[BLYP] AlB2-type CaSi2, under an applied pressure of 10 GPa: mean density of states in a window of roughly ±0.2 eV centred on E_F = 0.512 states/eV per atom, Fermi velocity averaged over the Fermi surface = 5.995 10⁵ m/s
[WC] Ni2CuGa (space group P4/mmm), +2.25% shear strain between [110] and [001]: mean density of states in a window of roughly ±0.2 eV centred on E_F = 0.314 states/eV per atom
[GGA-PBEsol] CrSn4C5 (space group P3m1): mean density of states in a window of roughly ±0.2 eV centred on E_F = 0.178 states/eV per atom, spin polarization around the Fermi energy = 97.96 %, maximum spin magnetic moment on a single atom = 2.051 μB
[HISS] tetragonal Pd3AuY2 (space group P4mm, tetragonal), ε = +1.5% along [100], all other strain components zero (remark: doubtful): mean density of states in a window of roughly ±0.2 eV centred on E_F = 0.302 states/eV per atom
[rev-vdW-DF2] rhombohedral Pt3Mg2Si (space group R-3m, rhombohedral), with the lattice vectors of Mg2Ni3Si: mean density of states in a window of roughly ±0.2 eV centred on E_F = 0.253 states/eV per atom
[GGA-PBEsol] CuAl2-type CuIn2, +4.5% [001]/[100] shear strain: mean density of states in a window of roughly ±0.2 eV centred on E_F = 0.362 states/eV per atom, strain energy = 2.859 meV/atom, stress in shear = 1.203 GPa
[r2SCAN+D3(BJ)-ATM] trigonal In3CuSc2 (space group P3m1, trigonal): mean density of states in a window of roughly ±0.2 eV centred on E_F = 0.219 states/eV per atom
[AM05] tetragonal AlSnMn (space group P42/mmc, tetragonal): mean density of states in a window of roughly ±0.2 eV centred on E_F = 0.701 states/eV per atom, spin polarization around the Fermi energy = 0.05 %, maximum spin magnetic moment on a single atom = 1.511 μB
[GGA-PBEsol] tetragonal Ru8Si (space group I4/mmm, tetragonal), ε_[110] = +1.2%, uniaxial: mean density of states in a window of roughly ±0.2 eV centred on E_F = 0.926 states/eV per atom, strain energy = 1.950 meV/atom, uniaxial stress (tension positive) = 3.830 GPa
[MS-PBEl] tetragonal SnCe3La3Mg (space group P-4m2, tetragonal): mean density of states in a window of roughly ±0.2 eV centred on E_F = 1.757 states/eV per atom, spin polarization around the Fermi energy = 35.67 %, maximum spin magnetic moment on a single atom = 1.088 μB
[r2SCAN+SOC] NiAs-type NbS (space group P63/mmc, hexagonal): mean density of states in a window of roughly ±0.2 eV centred on E_F = 0.648 states/eV per atom, Fermi velocity averaged over the Fermi surface = 5.340 10⁵ m/s
[r2SCAN+rVV10] Cu3Au-type Cu3Pd, ε_[110] = -1.5%, uniaxial (remark: doubtful: the k-mesh, or the interpolation on it, may be too coarse): mean density of states in a window of roughly ±0.2 eV centred on E_F = 0.355 states/eV per atom, Fermi velocity averaged over the Fermi surface = 7.327 10⁵ m/s